Calculated properties

Fe3CoAs4 (space group P21/m) | DFT (r2SCAN) | computed E_gap 0.00 eV
La2 Mg1 Ru3 (space group #194), spin polarisation off | DFT (r2SCAN) | volumetric mass density 8.48 g/cm3 | cohesive energy 4.82 eV per atom | DOS at EF 1.373 per eV per atom